We ran r²SCAN on PrBO3 [Pnma] (remark: 4f moments left out) and found that its magnetic moment per formula unit is 0.00 μB.
We ran r²SCAN on cubic CsAlSiO<sub>4</sub> [F-43m] and found that its magnetic moment per formula unit is 0.00 μB.
When L12 Pt3Mn [Pm-3m] is calculated with GGA-PBEsol, the magnetic moment per formula unit is 4.25 μB.
When orthorhombic gadolinium monosilicide [Pnma] is calculated with B3LYP (remark: in its own antiferromagnetic order), the magnetic moment per formula unit is 0.00 μB.
We ran PW91 on trigonal Cr<sub>3</sub>CN<sub>2</sub> [P-3m1] (remark: another spin order may be lower) and found that its magnetic moment per formula unit is 5.56 μB.
We ran r²SCAN on triclinic Pb<sub>8</sub>Cr<sub>7</sub>OsO<sub>32</sub> [P1] and found that its magnetic moment per formula unit is 0.00 μB.
We ran r²SCAN on cubic TiTaMn<sub>2</sub> [Fm-3m] and found that its magnetic moment per formula unit is 0.6 μB.
When orthorhombic LAMOX [Cmc2<sub>1</sub>] is calculated with r2SCAN+U, the magnetic moment per formula unit is 0.00 μB.
We ran vdW-DF-cx on rhombohedral ScAsS<sub>3</sub> [R-3] and found that its magnetic moment per formula unit is 0.00 μB.
We ran GGA-PBE on tetragonal Sr<sub>2</sub>MnCoO<sub>6</sub> [P4/mmm] (remark: other calculations of this phase find no net moment) and found that its magnetic moment per formula unit is 5.24 μB.
We ran r²SCAN on cubic Ba<sub>3</sub>Ir<sub>4</sub>Ge<sub>4</sub> [I-43m] and found that its magnetic moment per formula unit is 0.00 μB.
We ran r²SCAN on hexagonal HfTa<sub>2</sub>AlC<sub>2</sub> [P6<sub>3</sub>/mmc] and found that its magnetic moment per formula unit is 0.00 μB.
When Ag2GeSeS2 [Cmc21] is calculated with HSE06+D3, the magnetic moment per formula unit is 0.00 μB.
We ran RPBE on orthorhombic cobalt ditelluride [Pnnm] and found that its magnetic moment per formula unit is 0.35 μB.
When hexagonal Li<sub>6</sub>CuAsS<sub>2</sub> [P6<sub>3</sub>/mmc] is calculated with r²SCAN, the magnetic moment per formula unit is 0.00 μB.
When triclinic Mg<sub>7</sub>FeSi<sub>4</sub>O<sub>16</sub> [P-1] is calculated with r2SCAN+U, the magnetic moment per formula unit is 4.00 μB.
We ran r2SCAN+rVV10 on rhombohedral Li<sub>2</sub>ReBr<sub>6</sub> [R-3] (remark: not the ground state) and found that its magnetic moment per formula unit is 3.00 μB.
When orthorhombic V<sub>2</sub>TiMoS<sub>8</sub> [Pmm2] is calculated with HISS (remark: another spin order may be lower), the magnetic moment per formula unit is 2.00 μB.
We ran HSE on orthorhombic Fe<sub>2</sub>Pd<sub>3</sub>Pt<sub>3</sub> [Fmmm] and found that its magnetic moment per formula unit is 0.00 μB.
We ran optB86b-vdW on Mn3Al [I4/mmm] and found that its magnetic moment per formula unit is 1.40 μB.
When tetragonal KPt<sub>2</sub>Si<sub>2</sub> [I4/mmm] is calculated with r²SCAN, the magnetic moment per formula unit is 0.00 μB.
We ran r²SCAN on double perovskite LiLa<sub>2</sub>NbO<sub>6</sub> and found that its magnetic moment per formula unit is 0.00 μB.
When D019 Fe<sub>3</sub>Ga is calculated with r²SCAN, the magnetic moment per formula unit is 7.38 μB.
We ran r2SCAN+U+rVV10 on orthorhombic Ni<sub>2</sub>MnIn<sub>3</sub>Cl<sub>9</sub> [Cmmm] and found that its magnetic moment per formula unit is 0.00 μB.